- BaPt3Ag2 (space group P6/mmm, #191): OFR2 unit cell volume 118.5 Å³, number of formula units Z 1
- CaThB4C2 (space group R-3m): r2SCAN meta-GGA unit cell volume (hexagonal axes) 874.1 Å³, number of atoms in the cell 72, volume per atom 12.14 Å³